| Crystal | Space group | Functional | Remark | Result |
|---|---|---|---|---|
| Ni<sub>3</sub>Cu<sub>2</sub>Be<sub>4</sub>Bi | P4/nmm, tetragonal | r2SCAN meta-GGA | - | site magnetic moment (max.) 0.10 μ_B; magnetization 0.02 T; abs((N_↑ − N_↓)/(N_↑ + N_↓)) at E<sub>F</sub> 5 % |
| In<sub>2</sub>ZrBr<sub>6</sub> | R-3, rhombohedral | LAK | - | calculated bandgap 2.3 eV |
| Sc2TaNb20S40 | P-1 | r2SCAN meta-GGA | the magnetic order is undecided | total magnetic moment per atom 0.0 Bohr magnetons per atom |
| RbNa<sub>2</sub>ScI<sub>6</sub> | R3, rhombohedral | r²SCAN+rVV10 | - | shortest Sc–I bond length 2.90 Å; shortest Na–I bond length 3.11 Å; shortest Rb–I bond length 3.49 Å |
| SrFe<sub>2</sub>PN | Cmcm, orthorhombic | r2SCAN meta-GGA | - | elastic modulus c<sub>44</sub> 78.6 GPa; elastic modulus c<sub>55</sub> 99.1 GPa; elastic modulus c<sub>66</sub> 82.0 GPa |
| Ca<sub>3</sub>C<sub>3</sub>Cl<sub>2</sub> | Cmcm, orthorhombic | derived from HSE06, and from the study of self-trapping (r²SCAN, with the carrier's self-interaction removed), with any spin-orbit correction | - | calculated conduction band minimum relative to the small hole polaron level, with any spin-orbit correction to E<sub>g</sub> 1.21 eV |
| ZrPd<sub>4</sub>Pt<sub>3</sub> | Immm, orthorhombic | r2SCAN meta-GGA | - | average QTAIM atomic volume of Zr 11.4 Å^3; average QTAIM atomic volume of Pd 15.2 Å^3; average QTAIM atomic volume of Pt 17.7 Å^3 |
| hexagonal boron nitride (0001) on top of 1L-GaSe | - | r²SCAN+rVV10 | an idealized interface; this method failed its lab check | inverse areal capacitance of the interface with ions held fixed 8.7 m²/F; clamped-ion equivalent oxide thickness change ΔEOT 3.0 Å |